DFT results

LiScRhPt (F-43m, #216) / PBEsol+DMFT / electronic heat capacity coefficient γ 3.096 mJ/(mol K²)
FeCoRh2As4 (Cc) / PBEsol+DMFT / electronic heat capacity coefficient γ 14.672 mJ/(mol K²)
MgCoB (P4/nmm, #129) / PBEsol+DMFT / electronic heat capacity coefficient γ 1.722 mJ/(mol K²)
ZrNiAuAl (P-3m1, #164) / PBEsol+DMFT / electronic heat capacity coefficient γ 5.700 mJ/(mol K²)
YV2Al4 (I4/mmm, #139) / PBEsol+DMFT / electronic heat capacity coefficient γ 11.977 mJ/(mol K²)
TiSnS3Se (Imm2), (110) surface, 5.0 Å film / PBEsol+DMFT / electronic heat capacity coefficient γ 3.348 mJ/(mol K²)
CoPt6Ni5 (Cmmm) / PBEsol+DMFT / electronic heat capacity coefficient γ 98.62 mJ/(mol K²)
Co4AgRu5 (P4/mmm), -1% uniaxial strain along [100] / PBEsol+DMFT / electronic heat capacity coefficient γ 56.61 mJ/(mol K²)
FeCo8 (C2/m, #12) / PBEsol+DMFT / electronic heat capacity coefficient γ 110.70 mJ/(mol K²)
manganese monoboride (MnB) (I41/amd, #141) / PBEsol+DMFT / electronic heat capacity coefficient γ 33.44 mJ/(mol K²); vs expt.: MnB (Pnma): Sommerfeld coefficient = 5.48 mJ/(mol K²)
Co2PtNi2 (R-3m, #166) / PBEsol+DMFT / electronic heat capacity coefficient γ 133.85 mJ/(mol K²)
Fe2WCSn (P4/mmm, #123), biaxial ε∥ = -2%, (001) plane / PBEsol+DMFT / electronic heat capacity coefficient γ 86.90 mJ/(mol K²)